Crystal, Space group, System, Method, Remark, Result, experiment
Hf2N2Se, "P6_3/mmc, hexagonal", Se-site vacancy, HSE06, further charges may be stable, (2+/+) charge transition level above the VBM 1.14 eV; (2+/+) charge transition level below the CBM 0.33 eV, -
SrAuAl intermetallic, "P4/nmm, tetragonal", -, r2SCAN, -, average net Bader charge per Sr atom 1.32 e; average net Bader charge per Au atom -2.76 e; average net Bader charge per Al atom 1.44 e, -
Li7MgCu4Si4 (lithium magnesium copper silicide), "P-43m, cubic", -, r2SCAN, -, calculated density 3.63 g/cm³; energy relative to competing phases 4 meV atom⁻¹; crystal binding energy relative to isolated atoms 3.21 eV per atom; DOS at the Fermi level 0.24 per eV per atom, -
Ba2GeS4, "P2_1/m, monoclinic", -, r²SCAN+rVV10, -, modulus of rigidity 18.5 GPa; Young modulus 47.2 GPa; transverse contraction ratio 0.27; calculated density 4.13 g/cm³; B 33.4 GPa; universal anisotropic index 1.3, "Ba2GeS4 (orthorhombic, Pnma): density 4.15 g/cm³"
a-Sb38Te34Se28, -, -, r²SCAN with HSE06's shift, a learned potential made the glass, n (λ = 1550 nm) 4.089, -
Ca2LaNbO6 (calcium lanthanum niobium oxide), "Pc, monoclinic", Ti atom occupying a Nb lattice site, r²SCAN with HSE06 band edges, -, "ZPL energy for electron capture by the 0 charge state 3.93 eV; relaxation energy E_rel (electron capture, initial charge 0) 1.25 eV; mean energy of the phonons coupled to electron capture by a center of charge 0 53 meV; lower-bound Huang-Rhys factor for capture of an electron by the defect with charge 0 23.4; classical electron capture barrier for charge state 0 1.44 eV; luminescence peak if a centre of charge 0 captures an electron radiatively 2.68 eV", -
Fe3As2O8, "P-1, triclinic", "+2% biaxial strain parallel to (001), zero out-of-plane strain", PBEsol, -, mean density of states in a window of roughly ±0.4 eV centred on E_F 0.540 states/eV per atom; DOS spin polarization near E_F -98.48 %; maximum spin magnetic moment on a single atom 3.447 μB; mean in-plane stress σ_∥ (positive = tensile) 4.062 GPa, -
NbReSi, Ima2, "(110) surface, ending in Re over Nb and ReSi", r2SCAN, -, WF 4.22 eV, -
Pb2SbI, R-3m, interstitial In, "the study of a defect (r²SCAN+rVV10, against HSE06's band edges)", -, defect formation energy at mid-gap under the most favorable growth conditions 1.83 eV; interstitial formation energy at mid-gap (elemental reference) 1.65 eV, -
Al0.3125Ga0.6875P0.8125Sb0.1875/GaAs on GaAs(001), -, -, HSE06+SOC, -, VBO (first layer relative to the second layer) -0.152 eV; calculated energy gap of the first layer 1.528 eV; calculated energy gap of the second layer 1.304 eV, -
γ-PdCl2, P21/c, -, r²SCAN+rVV10, -, occupation n_4d per Pd atom 8.8; centre of gravity of the occupied Pd 4d states with respect to the top of the valence band -2.02 eV; occupation n_3p per Cl atom 5.3; centre of gravity of the occupied Cl 3p states with respect to the top of the valence band -3.39 eV, -
AuAg4Sn, -, "(010) film, about 9 Å thick (on the ordered crystal's own axes)", HSEsol, -, mean density of states in a window of roughly ±0.2 eV centred on E_F 0.289 states/eV per atom, -
WSTe, "R3m, rhombohedral", P = 3 GPa, rev-vdW-DF2, -, calculated band gap E_g 0.47 eV, -
Tl4Y3NpSe8, R-3m, -, r²SCAN+rVV10, -, formation energy relative to the convex hull 2 meV atom⁻¹; crystal binding energy relative to isolated atoms 4.61 eV per atom; calculated density 7.00 g/cm³; ΔE_f with SOC -1.490 eV per atom, -
TiSnWO6 (titanium tin tungsten oxide), "P2_1/c, monoclinic", -, r2SCAN, -, calculated density 6.73 g/cm³; energy relative to competing phases 13 meV atom⁻¹; crystal binding energy relative to isolated atoms 6.11 eV per atom, -
CaZn7O8 (calcium zinc oxide), "P3m1, trigonal", -, r2SCAN, -, n (E ⊥ c) 2.040; n_c 2.036, -
Zr3Ni4Bi2Sb2 (zirconium nickel bismuth antimonide), "I-42m, tetragonal", T = 300 K, r2SCAN, -, cubic anharmonic force as a percentage of the harmonic force at classical thermal displacements 13; 100 × τ_4ph⁻¹/τ_total⁻¹ for heat-carrying modes 2; coherence contribution to lattice thermal conductivity in percent 2, -
CsHS, P21/m, on the lattice of RbHS, PBEsol, -, lowest optical phonon frequency at Γ (imaginary shown as negative) -132.1 cm-1; average electronic part of the relative permittivity 3.315; isotropically averaged refractive index n(λ → ∞) 1.821, -
BaSrZnAs2 (barium strontium zinc arsenide), "Cmc2_1, orthorhombic", CB electrons, r²SCAN+SOC, "The undoped crystal's own electrons and holes change the coefficient by 10 μV/K or more up to 10¹⁸ per cm³ at 900 K, and the second set's often at heavier doping and lower temperature too. Those values hang on the gap, and on giving electrons and holes the same relaxation time. r2SCAN usually makes a gap too narrow. HSE06 gives these bands a gap of 1.08 eV", S at carrier concentration 1e+18 cm⁻³ and T = 300 K -399 μV K⁻¹; S at carrier concentration 1e+19 cm⁻³ and T = 300 K -217 μV K⁻¹; S at carrier concentration 1e+20 cm⁻³ and T = 300 K -77 μV K⁻¹; S at carrier concentration 1e+21 cm⁻³ and T = 300 K -20 μV K⁻¹, -
copper aluminum ditelluride, "I-42d, tetragonal", -, r2SCAN, -, n (E ⊥ c) 2.937; n_c 2.924, refractive index 3.3 (chalcopyrite)
TaVO5, P4/n, electrons, HSE06+SOC, -, S at carrier concentration 1e+18 cm⁻³ and T = 300 K -566 μV K⁻¹; S at carrier concentration 1e+19 cm⁻³ and T = 300 K -369 μV K⁻¹; S at carrier concentration 1e+20 cm⁻³ and T = 300 K -184 μV K⁻¹; S at carrier concentration 1e+21 cm⁻³ and T = 300 K -50 μV K⁻¹, -
GeSe (001)/SrO (100) heterojunction, -, -, r²SCAN+rVV10 with HSE06 band edges, -, VBO (film relative to the substrate) 2.33 eV; CBO (film relative to the substrate) -1.11 eV, -
chalcopyrite-type zinc tin phosphide, -, -, PBEsol+D3, -, calculated minimum vertical band gap 0.804 eV, band gap 1.45 eV (298 K)
Be3Cd2Zn2Se7 (beryllium cadmium zinc selenide), "R3m, rhombohedral", -, GW (G0W0 from r²SCAN), -, calculated band gap E_g 2.38 eV, -